{"compound": "Y(SeO₃)F", "space_group": "P2₁/c", "method": "r2SCAN+rVV10", "ΔEf [eV atom⁻¹]": -2.6}
{"compound": "C₁₈H₃₀CoN₈O₁₀", "space_group": "P-1", "method": "r2SCAN+rVV10", "ΔEf [eV atom⁻¹]": -0.4}
{"compound": "LiY₂MgSn₂Bi₂", "space_group": "P-4m2", "method": "r2SCAN+rVV10", "ΔEf [eV atom⁻¹]": -0.7}
{"compound": "CaGaSi", "space_group": "P-6m2", "method": "r2SCAN meta-GGA", "ΔEf [eV atom⁻¹]": -0.5}
{"compound": "Mn₃Ni₁₂Zn", "space_group": "P4/mmm", "method": "r2SCAN meta-GGA", "ΔEf [eV atom⁻¹]": -0.2}
{"compound": "SnGaF₅", "space_group": "C2/c", "method": "SOGGA", "ΔEf [eV atom⁻¹]": -2.4}
{"compound": "Sc4Te3Se", "space_group": "Cmmm", "system": "Imma order with 42% unlike pairs", "method": "GGA-PBEsol", "ΔEf [eV atom⁻¹]": -1.3}
{"compound": "Ac₃Al₂MoO₉", "space_group": "P-3m1", "method": "r2SCAN+U", "ΔEf [eV atom⁻¹]": -3.4}
{"compound": "KEu₂CuS₆", "space_group": "Fddd", "method": "r2SCAN meta-GGA", "ΔEf [eV atom⁻¹]": -1.3}
{"compound": "rock-salt CsH", "space_group": "Fm-3m", "method": "PET-MAD (a learned potential that was trained on r2SCAN), at its own relaxed structure and not DFT's", "ΔEf [eV atom⁻¹]": -0.3, "lab value": "formation enthalpy = -54.21 kJ/mol (fcc)"}
{"compound": "Lu₅Si₃", "space_group": "P6₃/mcm", "method": "r2SCAN meta-GGA", "ΔEf [eV atom⁻¹]": -0.8}
{"compound": "blue gold (AuIn₂)", "method": "MS2", "ΔEf [eV atom⁻¹]": -0.3, "lab value": "formation enthalpy = -18 kcal/mol, or -0.26 eV/atom (298.15 K)"}
{"compound": "Sr₄Mn₄SnGe₃", "space_group": "I4mm", "method": "HSE06 hybrid DFT", "remark": "not the ground state; doubtful", "ΔEf [eV atom⁻¹]": -0.5}
{"compound": "Mo₄As₃P", "space_group": "Pm", "method": "GGA-PBEsol", "ΔEf [eV atom⁻¹]": -0.4}
{"compound": "BaMgHg2Al2", "space_group": "P-3m1", "method": "PET-MAD-S 1.6 (machine-learned potential)", "ΔEf [eV atom⁻¹]": -0.3}
{"compound": "ZnNiRhO₄", "space_group": "Imma", "method": "r2SCAN+U", "ΔEf [eV atom⁻¹]": -1.3}